r2SCAN run on tetragonal Ba5Ca2Ta3O15 (I4/m, #87) finished: computed fundamental gap including spin–orbit effects = 0.00 eV
HSE06 run on monoclinic BaSrSb2 (Cm, #8) finished: computed fundamental gap including spin–orbit effects = 0.00 eV